crystal & space group & method & result \\
\hline
Ag3VO4 & C2/c & r2SCAN shifted to the HSE06 gap & refractive index at long wavelengths 2.35; electronic permittivity 5.51; refractive index at 589 nm 2.52; birefringence at long wavelengths 0.086; birefringence at 589 nm 0.137; onset of direct absorption at 1 per μm 2.64 eV \\
sodium gallium hydride NaGaH$_3$ & P2$_1$/c & r2SCAN meta-GGA & bulk modulus 10 GPa \\
RbLaO$_2$(10-14) on an AlInAs$_2$(112) [zincblende (110)] substrate & - & r2SCAN+rVV10 & work of separation 0.65 J/m²; shortest distance across 1.74 Å; interface dipole -2.16 eV \\
thallium cobalt uranium sulfide TlCoUS$_3$ & Cmcm & r2SCAN meta-GGA & calculated whole band gap of the insulating spin 2.09 eV \\